## MgCdHg8S8Se2 (space group C2)
r²SCAN results
mean distance from Mg to its 4 nearest neighbours: 2.458 Å
mean distance from Cd to its 4 nearest neighbours: 2.556 Å